DFT results

* La2Co2P2N (C2/m): r2SCAN electrons per atom (filled shells, La 5d) 2.0, band centre from the Fermi level (filled shells, La 5d) -3.06 eV, electrons per atom (filled shells, La 4f) 0.2, band centre from the Fermi level (filled shells, La 4f) -1.99 eV, electrons per atom (filled shells, Co 3d) 7.8, band centre from the Fermi level (filled shells, Co 3d) -2.42 eV